Computed values

DFT (r2SCAN) predicts that HfSi₄Ti₂V [Pmm2] (under 2 GPa pressure) has a first-shell Ti bond distance (max.) of 3.261 Å and a volume change of -1.498 %.
DFT-PBE gives TiVCo2 [Pmm2] (-1.2% biaxial strain in the (001) plane) a first-shell Ti bond distance (max.) of 3.225 Å and an out-of-plane strain ε_⊥ for the (001) orientation of 1.264 %.